Computed values

r2SCAN meta-GGA gives LuBi(BO3)2 (P21) a cell volume V of 231.6 Å³ and a number of atoms in the cell of 20.